Q: What does r2SCAN meta-GGA give for monoclinic Zr2FeSb (space group #11)?
A: The number of 4d electrons per zirconium atom in filled states is 3.2, the mean energy of the filled zirconium 4d states measured from the Fermi level is -1.86 eV, the number of 3d electrons per iron atom in filled states is 6.8, the mean energy of the filled iron 3d states measured from the Fermi level is -2.22 eV, the number of 5s electrons per antimony atom in filled states is 1.5 and the mean energy of the filled antimony 5s states measured from the Fermi level is -10.39 eV.

Task: estimate the r2SCAN+rVV10 result for monoclinic C6H6N2OS2 (space group #4).
Answer: number of 2p electrons per nitrogen atom in filled states 3.8, DOS-weighted average of E − E_VBM over occupied N 2p states -5.02 eV, number of 3p electrons per sulfur atom in filled states 3.1 and DOS-weighted average of E − E_VBM over occupied S 3p states -4.40 eV

Q: What does r2SCAN+rVV10 give for monoclinic C12H9FN2O (space group #9)?
A: The number of 2p electrons per nitrogen atom in filled states is 3.7, the DOS-weighted average of E − E_VBM over occupied N 2p states is -4.70 eV, the number of 2p electrons per fluorine atom in filled states is 5.3 and the DOS-weighted average of E − E_VBM over occupied F 2p states is -5.75 eV.

Q: What does r2SCAN+rVV10 give for C9H4N2O4Pb (space group P21/c)?
A: The number of 2p electrons per oxygen atom in filled states is 4.7, the DOS-weighted average of E − E_VBM over occupied O 2p states is -3.33 eV, the number of 2p electrons per nitrogen atom in filled states is 3.7, the DOS-weighted average of E − E_VBM over occupied N 2p states is -5.47 eV, the number of 1s electrons per hydrogen atom in filled states is 0.7 and the DOS-weighted average of E − E_VBM over occupied H 1s states is -6.95 eV.

Task: estimate the r2SCAN meta-GGA result for orthorhombic Ti12Sn3Bi (space group #47).
Answer: number of 6s electrons per bismuth atom in filled states 1.6, mean energy of the filled bismuth 6s states measured from the Fermi level -12.22 eV, number of 6p electrons per bismuth atom in filled states 3.8 and mean energy of the filled bismuth 6p states measured from the Fermi level -4.02 eV

Task: estimate the r2SCAN+rVV10 result for C13H22O4 (space group P-1).
Answer: number of 2p electrons per carbon atom in filled states 2.8, DOS-weighted average of E − E_VBM over occupied C 2p states -4.33 eV, number of 1s electrons per hydrogen atom in filled states 0.7, DOS-weighted average of E − E_VBM over occupied H 1s states -4.42 eV, number of 2p electrons per oxygen atom in filled states 4.5 and DOS-weighted average of E − E_VBM over occupied O 2p states -3.64 eV

Task: estimate the r2SCAN meta-GGA result for monoclinic Nd4B4O11F2 (space group #15).
Answer: number of 2p electrons per fluorine atom in filled states 5.6 and DOS-weighted average of E − E_VBM over occupied F 2p states -3.71 eV

Task: estimate the r2SCAN+U result for LiVO(PO4) (space group P-1).
Answer: number of 3d electrons per vanadium atom in filled states 2.9, DOS-weighted average of E − E_VBM over occupied V 3d states -3.44 eV, number of 3p electrons per phosphorus atom in filled states 1.0, DOS-weighted average of E − E_VBM over occupied P 3p states -6.36 eV, number of 2p electrons per oxygen atom in filled states 5.0 and DOS-weighted average of E − E_VBM over occupied O 2p states -3.96 eV